{"formula": "Ni₃MnO₄", "sg": "Pm3̄m", "xc": "r²SCAN+U", "M_tot [μB per formula unit]": 0.00}
{"formula": "SmRh₃C", "sg": "Pm3̄m", "xc": "HISS", "remark": "other calculations of this phase find no net moment", "M_tot [μB per formula unit]": 5.09}
{"formula": "CrPd₂PtNi₄", "sg": "P4/mmm", "xc": "DFT-PBEsol", "remark": "not the ground state", "M_tot [μB per formula unit]": 1.05}
{"formula": "Ni2Pt", "sg": "P-3m1", "xc": "WC", "remark": "another spin order may be lower", "M_tot [μB per formula unit]": 1.56}